DFT (r2SCAN) run on orthorhombic Ti10Cd2PbB16 (Immm) finished: magnetic moment = 0.00 μB per formula unit
r²SCAN+rVV10 run on trigonal ReWTe4 (P-3m1) (remark: another spin order may be lower) finished: total magnetic moment = 0.97 μB per formula unit